Task: estimate the BLYP result for PrAlO3 (R-3c, No. 167).
Answer: unit cell volume (hexagonal axes, 30 atoms) 340.2 Å³

Task: estimate the rigid-ion Morse (force field) result for tetragonal SrSnO3 (I4/mcm).
Answer: unit cell volume 267.6 Å³ and number of formula units Z 4

Q: What does DFT-r2SCAN give for LaZn4 (I4/mmm, No. 139)?
A: The unit cell volume (10 atoms) is 193.5 Å³ and the volume per atom is 19.35 Å³.

Q: What does DFT-r2SCAN give for NbWRe2 (Fm-3m, No. 225)?
A: The unit cell volume (16 atoms) is 252.0 Å³ and the volume per atom is 15.75 Å³.

Q: What does SevenNet-0 (machine-learned potential) give for Cs2BiOF5 (I4mm, No. 107)?
A: The unit cell volume (18 atoms) is 436.7 Å³.

Task: estimate the PET-OMat-S (machine-learned potential) result for MnGa4 (Im-3m).
Answer: unit cell volume (10 atoms) 176.6 Å³

Task: estimate the DFT-PBEsol result for YCo2In (Pmma, No. 51).
Answer: unit cell volume 137.4 Å³, number of formula units Z 2 and volume per atom 17.17 Å³

Q: What does r2SCAN+rVV10 give for Ba2OsBiO6 (R-3, No. 148) (remark: not the ground state)?
A: The unit cell volume (hexagonal axes) is 456.8 Å³ and the number of atoms in the cell is 30.

Task: estimate the DFT-r2SCAN result for K3TiF8 (Cmcm).
Answer: unit cell volume 816.0 Å³ and number of atoms in the cell 48

Q: What does DFT-PBEsol give for RuBiO4 (Cmcm, No. 63) (remark: doubtful)?
A: The unit cell volume (Z = 4) is 309.0 Å³.

Q: What does DFT-PBE give for PbCdTe2 (R-3m)?
A: The unit cell volume (hexagonal axes) is 380.2 Å³, the number of formula units Z is 3 and the volume per atom is 31.68 Å³.

Task: estimate the DFT-PBEsol result for LaAg4Si2 (I4/mmm, No. 139).
Answer: unit cell volume 258.5 Å³ and number of atoms in the cell 14

Task: estimate the PET-MAD-S 1.6+D3(BJ) (machine-learned potential) result for Ca2PtSe (P4/mmm).
Answer: unit cell volume (Z = 1) 98.94 Å³

Task: estimate the rVV10 result for Hf3Te2 (I4/mmm, No. 139).
Answer: unit cell volume 256.5 Å³ and number of formula units Z 2

Task: estimate the AM05 result for Na2TlPBr6 (R-3, No. 148).
Answer: unit cell volume (hexagonal axes, 30 atoms) 1006 Å³

Q: What does PET-OMATPES (a learned potential that was trained on r2SCAN), at its own relaxed structure and not DFT's give for cubic Laves phase YAl2?
A: The unit cell volume is 483.8 Å³ and the number of formula units Z is 8.

Task: estimate the PBE+D3 result for ordered K0.5Li0.5Br (P4/mmm, No. 123).
Answer: unit cell volume (4 atoms) 118.3 Å³ and volume per atom 29.59 Å³

Q: What does DFT-PBEsol give for ZrPdAuAl (Imm2, No. 44)?
A: The unit cell volume is 135.8 Å³, the number of formula units Z is 2 and the volume per atom is 16.98 Å³.

Task: estimate the DFT-PBEsol result for HfZr2Ni3Ga3 (Amm2).
Answer: unit cell volume 272.4 Å³ and number of atoms in the cell 18

Q: What does DFT-PBEsol give for YbNiC2 (Amm2, No. 38)?
A: The unit cell volume is 92.80 Å³ and the number of formula units Z is 2.

Q: What does CHGNet 0.3.0 (machine-learned potential) give for fluorite-type SnO2 (Fm-3m)?
A: The unit cell volume (Z = 4) is 136.3 Å³ and the volume per atom is 11.36 Å³.

Q: What does DFT-r2SCAN give for SrAg2H (P-6m2, No. 187)?
A: The unit cell volume is 80.28 Å³ and the number of atoms in the cell is 4.

Task: estimate the DFT-PBEsol result for Pd2Co7Sn3 (P3m1).
Answer: unit cell volume (12 atoms) 160.6 Å³

Task: estimate the DFT-PBEsol result for CoIrGe2 (Pmc2_1, No. 26).
Answer: unit cell volume (Z = 2) 110.5 Å³

Q: What does r2SCAN+U give for MnP2O5F2 (C2, No. 5)?
A: The unit cell volume is 277.6 Å³ and the number of formula units Z is 2.

Task: estimate the DFT-r2SCAN result for Eu2PF2 (P-3m1, No. 164).
Answer: unit cell volume (5 atoms) 98.90 Å³

Q: What does DFT-PBEsol give for RbLiZnO2 (C2/m, No. 12)?
A: The unit cell volume (20 atoms) is 269.5 Å³.

Q: What does PET-MAD-S 1.6 (machine-learned potential) give for CuZnAs (P6_3mc, No. 186)?
A: The unit cell volume is 107.4 Å³, the number of formula units Z is 2 and the volume per atom is 17.90 Å³.

Task: estimate the SevenNet-0 (machine-learned potential) result for Si3C2Ge (C2, No. 5).
Answer: unit cell volume 320.2 Å³ and number of formula units Z 4

Q: What does PET-OMat-S+D3(BJ) (machine-learned potential) give for GaAsSe4 (P-42c, No. 112)?
A: The unit cell volume is 339.9 Å³ and the number of formula units Z is 2.

Q: What does DFT-r2SCAN give for SrLaGaO4 (I4mm, No. 107)?
A: The unit cell volume (Z = 2) is 186.3 Å³.

Q: What does r2SCAN+D3(BJ) give for C8H12Cl4N4O2V2 (P-1, No. 2)?
A: The unit cell volume is 411.6 Å³ and the number of atoms in the cell is 32.